Crystal	Space group	Case	Theory	Remark	Result
Fe$_4$ScB$_2$	Cmmm, no. 65	-	DFT (r2SCAN)	-	volume 10.8 Å³/atom
Ho2Au5F21	P-1	-	DFT (r2SCAN)	-	distance to the next valence band 0.00 eV
NaSnHPO$_4$F	Pnma, no. 62	-	hybrid DFT (HSE06)	-	calculated layer band gap 4.90 eV
MoTaThO$_6$	Pna2$_1$, no. 33	gap: HSE06, wavelength: 589, thickness: 500	an independent-particle absorption spectrum (r2SCAN+U+rVV10, shifted to HSE06's gap)	-	calculated height of the onset of absorption above the band gap 0.12 eV; refractive index at 589 nm 2.34; birefringence at 589 nm 0.093
Mn$_2$CrAsN	I$\bar{4}$2m, no. 121	-	DFT (r2SCAN)	-	resistivity times mean free path along worst axis 89.5 ×10⁻¹⁶ Ω m²
Ta3W2Mo	Cmm2	-	MACE-MPA-0 (machine-learned potential)	-	lowest optical phonon at the zone centre (negative if imaginary) 51.42 cm⁻¹
Ca2Ta2O7	Fd-3m	-4.5% uniaxial strain along [111], other dimensions held	DFT (PBEsol)	-	energy relative to the unstrained cell 25.91 meV/atom; uniaxial stress, positive in tension -14.70 GPa
Al$_3$Ta$_3$Ti$_2$	Pmmm, no. 47	-	DFT (r2SCAN)	-	plasma frequency 3.44 eV; rms Fermi velocity 3.22 ×10⁵ m/s; resistivity times mean free path 14.8 ×10⁻¹⁶ Ω m²; lowest plasma frequency 3.30 eV; highest plasma frequency 3.52 eV; resistivity times mean free path along best axis 13.8 ×10⁻¹⁶ Ω m²
Al$_4$ZnFe$_3$	P4/mmm, no. 123	-	DFT (r2SCAN)	-	plasma frequency 3.43 eV; rms Fermi velocity 3.64 ×10⁵ m/s; resistivity times mean free path 16.5 ×10⁻¹⁶ Ω m²; lowest plasma frequency 3.42 eV; highest plasma frequency 3.43 eV; resistivity times mean free path along best axis 15.9 ×10⁻¹⁶ Ω m²
cubic ZnS(110)/orthorhombic BaSiN$_2$(010) interface	-	-	r2SCAN+rVV10 with HSE06 band edges	-	valence offset (film less substrate) -2.95 eV; conduction offset (film less substrate) -3.68 eV
Bi3InS6	Cmc21	-	DD-r2SCANH	-	calculated widest gap near the Fermi level 2.176 eV; calculated gap between filled and empty levels 2.176 eV
TiLi$_2$K$_2$S$_4$	C222, no. 21	-	DFT (PBEsol)	-	calculated band gap 2.20 eV
RuFe$_2$I$_8$	C2/m, no. 12	-	r2SCAN+U+rVV10	-	mean Bader basin volume (Fe) 14.1 Å³; mean Bader basin volume (Ru) 16.9 Å³; mean Bader basin volume (I) 43.7 Å³
SrBr$_2$	Pnma, no. 62	-	r2SCAN+rVV10 shifted to the HSE06 gap	-	refractive index at long wavelengths 1.77; electronic permittivity 3.15; refractive index at 589 nm 1.81; birefringence at long wavelengths 0.006; birefringence at 589 nm 0.007; Abbe number 36
O$_{0.625}$Al$_{0.25}$Si$_{0.125}$ glass	-	point defect Zn$_\text{Al}$, mean of the individual site values	hybrid DFT (HSE06)	this method missed its lab check; a learned potential made the glass; HSE06 spreads holes too much in silica; only 2 of 6 sites gave a value	vertical level above valence band (charge -1 to 0) 0.14 eV; vertical level below conduction band (charge -1 to 0) 5.58 eV
NbTa$_2$C$_3$	Immm, no. 71	-	DFT (r2SCAN)	-	shear modulus 227 GPa; Young's modulus 555 GPa
(0 1 0) V$_2$Se$_3$ surface	P$\bar{1}$, no. 2	13.2 Å thick film	DFT (r2SCAN)	not the ground state	surface ionization energy 5.15 eV
CeRbPo$_2$	P6$_3$/mmc, no. 194	-	r2SCAN+rVV10	Two compounds that might be among its lowest competing phases, Ce5Po3 (structure by analogy, space group Pnma, with 32 atoms in its primitive cell) and Ce10Po19 (structure by analogy, space group P4_2/n, with 58 atoms in its primitive cell), went uncalculated, so the energy above the hull may be too low	energy above hull 0.0 meV/atom
F-43m BP(110) on P41212 MgAs4(100)	-	-	r2SCAN+rVV10 with HSE06 band edges	-	valence offset (film less substrate) -0.28 eV; conduction offset (film less substrate) 0.27 eV
Ni3S	C2/m	at 15 GPa	SOGGA	-	density of states within about 0.2 eV of the Fermi level 0.840 states/eV per atom
Al$_2$Rh$_2$CoFeTi$_2$	P$\bar{4}$m2, no. 115	-	r2SCAN with spin–orbit coupling	-	magnetic anisotropy constant 0.16 MJ/m³; magnetic anisotropy energy 0.10 meV per magnetic atom
chalcopyrite CuTlS$_2$	-	-	HSE06 with spin-orbit coupling	-	narrowing of HSE06's band gap by spin-orbit coupling 0.00 eV
perovskite PuCrO$_3$	-	-	r2SCAN+U	-	effective density of valence states at 300 K 2.6e+20 per cm³; distance to the next valence band of its spin 0.00 eV; distance to the valence top of the other spin 2.06 eV
Rb3TlU2Te6	C2/m	-	r2SCAN+rVV10 shifted to the HSE06 gap	-	refractive index at long wavelengths 2.63; electronic permittivity 6.92; refractive index at 589 nm 2.92; birefringence at long wavelengths 0.455; birefringence at 589 nm 0.516; onset of direct absorption at 1 per μm 1.28 eV